compound; symmetry; method; volume of the conventional unit cell [Å³]; number of atoms in the cell
Ca₂Mg₂SiGe; Pmc2₁; HSE06; 276.6; 12